First-principles data

1. ordered Mg0.5Cd0.25Zn0.25O [No. 156]: DFT-r2SCAN cell volume V (8 atoms) 102.9 Å³
2. LaPt3Al2 [No. 191]: DFT (LDA) unit cell volume (Z = 1) 105.0 Å³
3. ZnAl2CGe [No. 156]: DFT-PBE unit cell volume 84.59 Å³, number of atoms in the cell 5
4. Rb2HgTe2 [No. 72]: DFT-r2SCAN unit cell volume 847.0 Å³, number of atoms in the cell 20, volume per atom 42.35 Å³
5. PdCoGeSi [No. 6]: DFT-PBEsol volume of the unit cell 108.1 Å³, number of atoms in the cell 8, volume per atom 13.51 Å³
6. Pt4Se3SO16 [No. 44]: DFT-PBEsol unit cell volume 562.3 Å³, number of formula units Z 2
7. IrGa3 [No. 136]: DFT-r2SCAN unit-cell volume 281.0 Å³, number of atoms in the cell 16
8. Cu2GeS3 [No. 44]: HSEsol volume of the conventional unit cell (12 atoms) 215.5 Å³, volume per atom 17.96 Å³